Q: What does hybrid DFT (HSE06) give for YCoAl5 (space group P4/mmm, #123) (+2% uniaxial strain along [100])?
A: The lowest q = 0 optical phonon frequency ν_opt (minus sign if imaginary) is 152.7 cm⁻¹.

Task: estimate the DFT (r2SCAN) result for half-Heusler TiPtGe (space group F-43m) (+1% uniaxial strain along [001]).
Answer: lowest q = 0 optical phonon frequency ν_opt (minus sign if imaginary) 194.6 cm⁻¹

Task: estimate the HISS result for TiWCoCu (space group Pmmm) (-1% uniaxial strain along [001]).
Answer: lowest q = 0 optical phonon frequency ν_opt (minus sign if imaginary) 125.7 cm⁻¹

Task: estimate the DFT (PBEsol) result for TaNb2VN4 (space group P3m1, #156).
Answer: lowest q = 0 optical phonon frequency ν_opt (minus sign if imaginary) 122.1 cm⁻¹